Tl2Ni(SO4)2·6H2O in P21/c by r2SCAN+U => rms displacement at 298 K (O, a) 0.169 Å, rms displacement at 298 K (O, b) 0.161 Å, rms displacement at 298 K (O, c) 0.166 Å
C5H5NIBr in P-1, No. 2 by r2SCAN+rVV10 => field gradient Vzz (N) 1.93 ×10²¹ V/m², field gradient's asymmetry (N) 0.42, quadrupole coupling size (N) 0.954 MHz, highest NQR line (N) 0.815 MHz, field gradient Vzz (I) 8.78 ×10²¹ V/m², field gradient's asymmetry (I) 0.13
Ga4InCu3Y2 in P-4m2, No. 115 by DFT-r2SCAN => resistivity times mean free path along worst axis 21.0 ×10⁻¹⁶ Ω m²
AgSbF4 in I4_1md, No. 109 by DFT-r2SCAN => energy above hull 102 meV/atom, cohesive energy 3.48 eV/atom, density 4.58 g/cm³, formation energy with spin-orbit coupling -1.980 eV/atom
PuPmK2O6 in Fm-3m, No. 225 by DFT-r2SCAN => formation energy -2.7 eV per atom
SnCu2BaSe4 in Ama2, No. 40, (011) surface, Se-terminated, with Ba2Se2 beneath, from the bulk band edges by DFT-HSE06 => surface electron affinity 3.2 eV
InNaTe2 in I4/mcm, No. 140 by r2SCAN+rVV10 => theoretical least direct gap 1.12 eV
GaPd3La3 in C2/m, No. 12 by DFT-r2SCAN => mean Bader basin volume (La) 23.8 Å³, mean Bader basin volume (Pd) 26.8 Å³, mean Bader basin volume (Ga) 18.8 Å³
PbB2O3F2 in P31m, No. 157 by DFT-r2SCAN => electron mass (in the ab plane) 1.2 m_e, electron mass (along c) 0.93 m_e
Nb4FeCu8Y3Sr8O32 in Imm2, No. 44 by r2SCAN+U => density 5.82 g/cm³, energy above competing phases 38 meV/atom
AuCu3Sr4 in Pmm2, No. 25 by DFT-r2SCAN (remark: metallic, and in good metals electrons carry most of the heat) => bulk over shear modulus 1.91, longitudinal sound speed 3.20 km/s, transverse sound speed 1.78 km/s, mean sound speed 1.98 km/s, Debye temperature 193 K, minimum lattice thermal conductivity 0.40 W/(m K)
Ga5Sc4Y in P4/mmm, No. 123 by DFT-r2SCAN => unscreened plasma energy of free electrons 3.58 eV, least unscreened plasma energy over polarisations 2.97 eV, lowest plasmon 14.22 eV, plasmonic quality −ε1/ε2 at 633 nm 0.04, sunlight absorbed by an opaque piece 41 %, daylight through a 10 nm film 18 %
InCuGeSe4 in I-4, No. 82, Ge antisite on the In site by r2SCAN+rVV10 with HSE06 band edges => zero phonon line (hole capture at charge 0) 1.22 eV, relaxation energy (hole capture at charge 0) 0.30 eV, mean phonon energy (hole capture at charge 0) 19 meV, lower bound on the Huang Rhys factor (hole capture at charge 0) 15.6, classical barrier to nonradiative capture (hole capture at charge 0) 0.69 eV, emission peak if radiative (hole capture at charge 0) 0.91 eV
Rh4LaB4 in P4_2/n, No. 86 by DFT-r2SCAN => mean interband ε2 from 800 to 2500 nm 29
SnNi2SeS2 in C2/m by DFT-PBEsol => density of states within about 0.4 eV of the Fermi level 0.539 states/eV per atom, shear modulus (Hill average) 29.89 GPa, Young's modulus (Hill average) 78.36 GPa, highest zone-centre vibration of the computed cell 347.7 cm⁻¹, energy of mixing from SnNi2Se3 and SnNi2S3 in the P-3m1 structure 2.843 meV/atom, Poisson's ratio (Hill average) 0.311
Y2MgNSe2F in P-1 by DFT-r2SCAN => magnetic moment 0.0 μB per atom